DFT results

## orthorhombic LaMgInTe3 (Cmcm, no. 63)
r2SCAN+rVV10 results
principal component of the electric field gradient at the lanthanum site: 5.08 ×10²¹ V/m²
quadrupole asymmetry parameter for lanthanum: 0.26
magnitude of the La quadrupole coupling constant: 25.3 MHz
highest NQR transition frequency for La: 5.39 MHz
principal component of the electric field gradient at the magnesium site: -0.82 ×10²¹ V/m²
quadrupole asymmetry parameter for magnesium: 0.06

## rhombohedral Sr2LaSbO6 (R-3, no. 148)
r²SCAN results
principal component of the electric field gradient at the strontium site: 6.37 ×10²¹ V/m²
quadrupole asymmetry parameter for strontium: 0.00
magnitude of the Sr quadrupole coupling constant: 47.0 MHz
highest NQR transition frequency for Sr: 7.83 MHz
principal component of the electric field gradient at the lanthanum site: 11.3 ×10²¹ V/m²
quadrupole asymmetry parameter for lanthanum: 0.00